tetragonal Ca4SbPO (I4mm, no. 107), T = 300 K / r2SCAN / lattice thermal conductivity (κl) along [100] 3.0 W m⁻¹ K⁻¹ / κL,b 3.0 W m⁻¹ K⁻¹ / lattice thermal conductivity along the c axis 2.3 W m⁻¹ K⁻¹